Simulation summary

With PET-OMat-S (machine-learned potential), we obtain for tetragonal CaNi₂P₂ (I4/mmm) a volume of the conventional unit cell (10 atoms) of 143.3 Å³.
With PET-OMat-S (machine-learned potential), we obtain for tetragonal Sn₂CrTe₂F₂ (P-4m2) (remark: not the ground state) a volume of the conventional unit cell of 161.5 Å³, a number of formula units Z of 1 and a volume per atom of 23.07 Å³.
With DFT (r2SCAN), we obtain for K3OsO6 (P21) a volume of the conventional unit cell of 332.0 Å³ and a number of atoms in the cell of 20.
With DFT (r2SCAN), we obtain for cubic SrReO₃ (Pm-3m) a volume of the conventional unit cell of 62.95 Å³ and a number of formula units Z of 1.
With DFT (r2SCAN), we obtain for orthorhombic Fe₂CoSn₃ (Cmmm) a volume of the conventional unit cell of 219.0 Å³ and a number of atoms in the cell of 12.
Calculations on AuBe5-type ZrNi₅ with hybrid DFT (HSE06) yield a volume of the conventional unit cell of 298.8 Å³, a number of atoms in the cell of 24 and a volume per atom of 12.45 Å³.
With DFT (r2SCAN), we obtain for rhombohedral AuIrO₂ (R-3m) a volume of the conventional unit cell (hexagonal axes, 12 atoms) of 158.2 Å³.
With vdW-DF, we obtain for monoclinic VNb (P2₁/m) a volume of the conventional unit cell (4 atoms) of 65.76 Å³ and a volume per atom of 16.44 Å³.
Calculations on rutile IrO₂ with PET-OMAD-S (machine-learned potential) yield a volume of the conventional unit cell of 63.15 Å³ and a number of atoms in the cell of 6.
Calculations on rhombohedral YScIn₂N₄ (R-3m) with MACE-MPA-0 (machine-learned potential) yield a volume of the conventional unit cell (hexagonal axes) of 313.4 Å³, a number of atoms in the cell of 24 and a volume per atom of 13.06 Å³.
With DFT (r2SCAN), we obtain for rhombohedral Li₂CaAg₂P₂ (R-3m) a volume of the conventional unit cell (hexagonal axes) of 366.4 Å³, a number of formula units Z of 3 and a volume per atom of 17.45 Å³.
Calculations on rhombohedral V₃N₂ (R-3c) with DFT-PBEsol yield a volume of the conventional unit cell (hexagonal axes, 30 atoms) of 286.5 Å³.
Calculations on BaHgSbH (P4/nmm) with PET-MAD-S 1.6 (machine-learned potential) yield a volume of the conventional unit cell of 200.2 Å³ and a number of atoms in the cell of 8.
Calculations on trigonal BaCaZn₂Ga₂ (P-3m1) with r2SCAN+SOC yield a volume of the conventional unit cell of 145.1 Å³ and a number of formula units Z of 1.
With r2SCAN+rVV10, we obtain for VNi3P3 (P21/m) a volume of the conventional unit cell of 161.3 Å³, a number of atoms in the cell of 14 and a volume per atom of 11.52 Å³.
With r2SCAN+rVV10, we obtain for rhombohedral GdGaCl (R-3m) a volume of the conventional unit cell (hexagonal axes, Z = 6) of 437.2 Å³.
With DFT-PBEsol, we obtain for hexagonal RbCsSc₂S₄ (P-6m2) a volume of the conventional unit cell of 193.3 Å³ and a number of atoms in the cell of 8.
Calculations on tetragonal NiRhHg₄ (P4/mmm) with DFT (r2SCAN) yield a volume of the conventional unit cell (Z = 1) of 122.7 Å³.
With hybrid DFT (HSE06), we obtain for LaWN3 (Pna21) a volume of the conventional unit cell of 256.4 Å³, a number of formula units Z of 4 and a volume per atom of 12.82 Å³.
With DFT (LDA), we obtain for Cs2SnClBr5 (I4mm) a volume of the conventional unit cell (18 atoms) of 565.1 Å³.
With hybrid DFT (HSE06), we obtain for tetragonal Ti₄NbC₄ (I4/m) a volume of the conventional unit cell (18 atoms) of 203.3 Å³.
Calculations on half-Heusler MnNiSb with DFT-PBE yield a volume of the conventional unit cell of 206.3 Å³ and a number of formula units Z of 4.
Calculations on LaAuO2 (Pnnm) with AM05 yield a volume of the conventional unit cell (8 atoms) of 133.5 Å³.
Calculations on NbPt (P4/nmm) with DFT (r2SCAN) yield a volume of the conventional unit cell (Z = 4) of 130.8 Å³.
Calculations on rhombohedral YSbO₃ (R3m) with PET-OMat-S (machine-learned potential) yield a volume of the conventional unit cell (hexagonal axes) of 273.4 Å³ and a number of formula units Z of 3.
Calculations on GaSbSeTe2 (Imm2) with PET-OMat-S (machine-learned potential) yield a volume of the conventional unit cell of 562.0 Å³ and a number of formula units Z of 4.
Calculations on C30H28B2N2O4 (P-1) with r2SCAN+rVV10 yield a volume of the conventional unit cell (Z = 1) of 581.5 Å³.
With DFT-PBE, we obtain for rhombohedral CuFeHf₂O₆ (R3) a volume of the conventional unit cell (hexagonal axes, 30 atoms) of 358.9 Å³ and a volume per atom of 11.96 Å³.
Calculations on Ni5Zn2B2As (P4/mbm) with DFT (r2SCAN) yield a volume of the conventional unit cell (Z = 2) of 211.8 Å³.
Calculations on orthorhombic Li₂CoOS (Imm2) with DFT (r2SCAN) yield a volume of the conventional unit cell (40 atoms) of 462.4 Å³ and a volume per atom of 11.56 Å³.
With r2SCAN+U, we obtain for monoclinic NiFeHTeO₆ (P2₁) a volume of the conventional unit cell (20 atoms) of 198.6 Å³.
With DFT-PBEsol, we obtain for rhombohedral Y₂ScMo₉ (R-3m) a volume of the conventional unit cell (hexagonal axes, Z = 3) of 665.7 Å³.